DFT results

ordered InP0.5As0.5 (space group P-3m1)
functional: HSE06
density of states within about 0.4 eV of the Fermi level: 0.257 states/eV per atom

Ru3Te2 (space group R32)
functional: PET-OMat-S (machine-learned potential)
formation energy: 0.35 eV/atom